We ran r2SCAN+rVV10 on orthorhombic CsRb2GaBi2 (space group Ibam, no. 72) and found that its unit cell volume (Z = 4) is 1066 Å³.
When NiMnSb2O6 (space group P21/c) is calculated with DFT (PBE), the unit cell volume is 243.8 Å³, the number of atoms in the cell is 20 and the volume per atom is 12.19 Å³.
We ran r2SCAN+rVV10 on tetragonal LiLaBi2 (space group P4/nmm, no. 129) and found that its unit cell volume (Z = 2) is 225.8 Å³.
We ran DFT (PBEsol) on monoclinic MnTiVS4 (space group Cm, no. 8) and found that its unit cell volume (Z = 2) is 207.2 Å³.